formula & space group & system & theory & remark & result \\
\hline
Cu2 Ga1 & #62 & - & r2SCAN & - & atomic volume 12 Å³/atom \\
Ge1 O4 Ti1 & #65 & - & r2SCAN & - & mean energy of the longitudinal polar phonons 83 meV \\
YRh2Pt3 & Cmmm & - & r2SCAN & - & real relative permittivity (n² − k²) at 633 nm -13; ε2 at 633 nm 22 \\
ordered CdS0.6Se0.4(010) slab & #8 & 4.2 Å film & r2SCAN & - & theoretical direct band gap 2.407 eV \\
indium monosulfide (InS) & #225 & (111) surface & r2SCAN+rVV10 & perhaps lowered by a distortion & E_surf 0.1 J/m2 \\
Bi1 Ca2 P1 Sr1 & #123 & - & r2SCAN+rVV10 & - & B/G 1.36; P-wave velocity VP 4.34 km s⁻¹; shear sound velocity 2.65 km s⁻¹; average sound velocity 2.92 km s⁻¹; TD 270 K; minimum lattice thermal conductivity 0.52 W/m-K \\
BaLaRh2Sb2 & P-3m1 & - & r2SCAN+rVV10 & - & plasma energy 3.58 eV; root-mean-square Fermi velocity 4.26 ×10⁵ m/s; ρ·λ 19.6 ×10⁻¹⁶ Ω m²; minimum plasma frequency 0.73 eV; largest intraband plasma frequency 4.35 eV; resistivity × MFP along the best axis 13.5 ×10⁻¹⁶ Ω m² \\
InGaS3 & P61 & (11-20) surface & r2SCAN+rVV10 & - & surface ionization potential 6.4 eV \\
CaMoO4 & C2/m & electrons & r2SCAN + SOC & - & peak τ-scaled power factor σS²/τ at 300 K 5.5 ×10¹⁰ W/(m K² s); peak τ-scaled power factor σS²/τ at 600 K 9.0 ×10¹⁰ W/(m K² s); peak τ-scaled power factor σS²/τ at 900 K 9.8 ×10¹⁰ W/(m K² s) \\
silver chromate (Ag2CrO4) & #227 & conduction-band electrons & r2SCAN + SOC & The undoped crystal's own electrons and holes change the coefficient by 10 μV/K or more up to 10¹⁸ per cm³ at 900 K, and the second set's often at heavier doping and lower temperature too. Those values hang on the gap, and on giving electrons and holes the same relaxation time. r2SCAN usually makes a gap too narrow. HSE06 gives these bands a gap of 2.42 eV & peak τ-scaled power factor σS²/τ at 300 K 34 ×10¹⁰ W/(m K² s); peak τ-scaled power factor σS²/τ at 600 K 51 ×10¹⁰ W/(m K² s); peak τ-scaled power factor σS²/τ at 900 K 51 ×10¹⁰ W/(m K² s) \\
ordered CoPSe0.5S0.5 & #4 & - & PBEsol & - & bulk modulus 168 GPa \\
C4 Ca2 La1 Ru1 & #12 & - & r2SCAN & - & elastic constant C11 195 GPa; elastic constant C12 6.5 GPa; elastic constant C13 71.0 GPa; elastic constant C22 134 GPa; elastic constant C23 56.2 GPa; elastic constant C33 109 GPa \\
yttrium(III) selenide (Y2Se3) & #70 & vacancy on the Y sublattice (VY), site 16g at 0.12 0.12 0.38 & HSE06 & - & E(-1/-3) - E_VBM 1.06 eV; E_CBM - E(-1/-3) 1.02 eV \\
H2 O8 Pb4 S1 & #2 & - & r2SCAN+rVV10 & - & elastic constant C44 11.1 GPa; elastic constant C55 2.9 GPa; elastic constant C66 16.2 GPa; elastic constant C14 4.2 GPa; elastic constant C15 -1.0 GPa; elastic constant C16 -2.3 GPa \\
Al2 Fe1 Ga1 Hf3 Rh2 & #44 & - & r2SCAN & - & magnitude of the spin contribution to the iron magnetic moment in the presence of SOC 2.13 μ_B; net spin magnetic moment including spin–orbit interaction 1.95 μB per formula unit \\
Cd1 Cl6 Na1 V1 & #163 & - & r2SCAN+U+rVV10 & - & density-of-states mass of conduction electrons 6.8 m_e; conduction band effective density of states Nc at 300 K 4.4e+20 cm⁻³; energy separation to the next conduction band of the same spin 0.00 eV; hole effective mass 12 m_e; DOS effective mass m*_DOS (holes) 15 m_e; effective density of states at the valence band edge at 300 K 1.5e+21 cm⁻³ \\
largely disordered Ni3Zr/a-HfO2 & - & - & r2SCAN with HSE06 band edges & a learned potential made the glass; doubtful & Schottky barrier Φp 4.142 eV \\
PbZnIn2O6 & R3 & - & r2SCAN shifted to the HSE06 gap & - & real part of the refractive index at 589 nm with the electric field perpendicular to c 2.33; refractive index at 589 nm for light polarized along c 2.29 \\
C3 Hf4 N1 & #221 & - & r2SCAN & - & superconducting energy gap 0.021 meV; London penetration length 45 nm; coherence length in the superconducting state 6400 nm; phonon-enhanced Sommerfeld coefficient 4.1 mJ/(K² mol of formula units); density of states at the Fermi level for both spins 0.16 per eV per atom; plasma frequency 5.0 eV \\
YRhWO6 & P21/c & - & r2SCAN+rVV10 & - & net magnetization 0.0 μ_B/atom \\
GST124 (GeSb2Te4) & #160 & H interstitial defect (H_i) & r2SCAN+rVV10 with HSE06 band edges & further charges may be stable & E(+1/-1) - E_VBM 0.33 eV; E_CBM - E(+1/-1) 0.07 eV \\
zinc-blende beryllium sulfide & - & -1% uniaxial strain along [001] & r2SCAN & - & atomic volume 14 Å³/atom \\
LaCoZn & C2/m & - & r2SCAN & - & bulk modulus 55 GPa \\
ZrCoZn4 & Pmma & - & r2SCAN & - & zz component of the Zr electric-field-gradient tensor in its principal axis system -1.98 ×10²¹ V/m²; electric field gradient asymmetry η at the zirconium nucleus 0.06; absolute value of the nuclear quadrupole coupling constant of zirconium 8.41 MHz; highest pure quadrupole resonance frequency of zirconium 2.52 MHz; zz component of the Co electric-field-gradient tensor in its principal axis system 4.59 ×10²¹ V/m²; electric field gradient asymmetry η at the cobalt nucleus 0.05 \\
Sr3InAlO6 & R-3c & - & r2SCAN & - & elastic constant C11 215 GPa; elastic constant C12 77.7 GPa; elastic constant C13 52.2 GPa; elastic constant C33 328 GPa; elastic constant C44 58.1 GPa; elastic constant C14 5.5 GPa \\
C7H13ClN2O & #2 & - & HSE06 & - & theoretical bandgap energy 4.2 eV \\
Al2 Ca1 Ga1 Pt1 & #107 & - & r2SCAN & - & zz component of the Ca electric-field-gradient tensor in its principal axis system 1.96 ×10²¹ V/m²; electric field gradient asymmetry η at the calcium nucleus 0.00; absolute value of the nuclear quadrupole coupling constant of calcium 1.94 MHz; highest pure quadrupole resonance frequency of calcium 0.415 MHz; zz component of the Ga electric-field-gradient tensor in its principal axis system -2.06 ×10²¹ V/m²; electric field gradient asymmetry η at the gallium nucleus 0.00 \\
CaMo6Se8 & R-3 & I substituting for Se (next to 1 Ca and 3 Mo), 1 in 16 & N12 & - & substitution energy 1.0 eV \\
barium magnesium tantalate (Ba3MgTa2O9) & #164 & at 300 K & r2SCAN & - & cutoff frequency for 50% of the phonon heat transport in 100 nm grains 92 1/cm; cutoff frequency for 90% of the phonon heat transport in 100 nm grains 337 1/cm \\
As2 Be1 Mg1 P2 Pb2 & #1 & - & HISS+SOC & - & theoretical bandgap energy 0.9 eV \\
Cu1 Ga1 Ir1 Zn1 & #216 & - & AM05 & - & density of electronic states g(E) within roughly 0.2 eV on either side of the Fermi level 0.392 states/eV per atom; Fermi velocity averaged over the Fermi surface 8.010 10⁵ m/s \\
Ba1 N2 Ta1 & #166 & - & optB88-vdW & - & minimum optical phonon frequency ω_min at the Γ point (imaginary modes negative) 31.67 1/cm \\